First-principles data

SrCa4Pd (Immm)
functional: r2SCAN
unscreened plasma energy of free electrons: 2.65 eV
least unscreened plasma energy over polarisations: 2.46 eV
lowest plasmon: 4.48 eV
width of clear window above plasmon: 0.00 eV
plasmonic quality −ε1/ε2 at 633 nm: 1.8
sunlight absorbed by an opaque piece: 28 %

YCuSnSe2S (Cmcm)
functional: r2SCAN
field gradient Vzz (Y): -2.18 ×10²¹ V/m²
field gradient's asymmetry (Y): 0.27
field gradient Vzz (Cu): 0.53 ×10²¹ V/m²
field gradient's asymmetry (Cu): 0.14
quadrupole coupling size (Cu): 2.84 MHz
highest NQR line (Cu): 1.42 MHz

SrZnOTe (P63mc)
functional: r2SCAN
lattice constant a: 4.184 Å
lattice constant c: 12.37 Å
density: 5.250 g/cm³
mean distance to the nearest neighbour: 2.230 Å
shortest distance from Sr to its first shell of neighbours: 2.483 Å
longest distance from Sr to its first shell of neighbours: 2.483 Å

(100)-oriented Sc2Nb3Si4 surface (Pnma), outermost layer a half-occupied layer of Sc, subsurface Si
functional: r2SCAN
outer atoms move out from slab middle (Sc): -0.26 Å